Formula & Symmetry & Theory & ΔH$_{f}$ [eV atom⁻¹] \\
\hline
RhLiS$_{2}$ & R-3m, No. 166 & DFT-LDA & -1.1 \\
Ta5Mn6Al & Immm & r²SCAN & -0.1 \\
Pd$_{2}$Sr$_{6}$O & P2$_{1}$/c, No. 14 & r²SCAN & -0.9 \\
Nb$_{2}$TiWC$_{4}$ & No. 156 & DFT-LDA & 0.0 \\